Formula & Method & Mean electron mass within the layers in r2SCAN [mₑ] \\
\hline
alpha-hafnium nitride iodide & derived from a calculation of effective masses (r²SCAN on HSE06+D3's structure, without spin-orbit coupling) & 0.30 \\